Calculated properties

With r2SCAN with HSE06 band edges, we obtain for a Zr$_\text{Er}$ center in TbErAg$_2$Se$_4$ (#35) (remark: further charges may be stable) a number of unpaired non-4f electrons (q = +1) of 0.00 and a number of unpaired non-4f electrons (q = 0) of 1.
With r2SCAN with HSE06 band edges, we obtain for a Mg$_\text{Tb}$ center in Tb$_3$CuSnS$_7$ (#173) (remark: further charges may be stable) a number of unpaired non-4f electrons (q = 0) of 1 and a number of unpaired non-4f electrons (q = -1) of 0.00.
Calculations on a Nd dopant on a Sn site in TiSnO4 (I4_1md) with r2SCAN with HSE06 band edges yield a number of unpaired non-4f electrons (q = +1) of 0.00, a number of unpaired non-4f electrons (q = 0) of 1 and a number of unpaired non-4f electrons (q = -1) of 0.00.
With r2SCAN with HSE06 band edges, we obtain for a Pm$_\text{Te}$ center in Ge(TeO$_3$)$_2$ (#14) (remark: further charges may be stable) a number of unpaired non-4f electrons (q = +2) of 1, a number of unpaired non-4f electrons (q = +1) of 0.00 and a number of unpaired non-4f electrons (q = -1) of 0.00.
With r2SCAN with HSE06 band edges, we obtain for a Nd$_\text{Li}$ center in LiTlNd$_2$Mo$_4$O$_{16}$ (#15) (remark: further charges may be stable) a number of unpaired non-4f electrons (q = +2) of 0.00, a number of unpaired non-4f electrons (q = +1) of 1 and a number of unpaired non-4f electrons (q = 0) of 0.00.
Calculations on Gd on Mg's site in Mg2SeS (P3m1) (site 1a at 0 0 0) with r2SCAN with HSE06 band edges (remark: further charges may be stable) yield a number of unpaired non-4f electrons (q = +1) of 0.00 and a number of unpaired non-4f electrons (q = 0) of 1.
With r2SCAN with HSE06 band edges, we obtain for a Gd$_\text{Ag}$ center in Ag$_2$VO$_2$(AsO$_4$) (#2) (on the 2i (0.11, 0.39, 0.21) site) (remark: further charges may be stable) a number of unpaired non-4f electrons (q = +2) of 0.00 and a number of unpaired non-4f electrons (q = +1) of 1.
With r2SCAN with HSE06 band edges, we obtain for Tm on Sn's site in SnGeO4 (Cmmm) (remark: further charges may be stable) a number of unpaired non-4f electrons (q = 0) of 1 and a number of unpaired non-4f electrons (q = -1) of 0.00.